DFT results

ThSiSe (I4/mmm)
functional: HSE06 + SOC
intrinsic a-axis thermopower at 300 K: 23 uV/K
intrinsic a-axis thermopower at 600 K: 33 uV/K

BiTeI (P3m1)
functional: HSE06 + SOC
intrinsic Seebeck coefficient at 300 K: -136 uV/K
intrinsic Seebeck coefficient at 600 K: -91 uV/K
intrinsic Seebeck coefficient at 900 K: -75 uV/K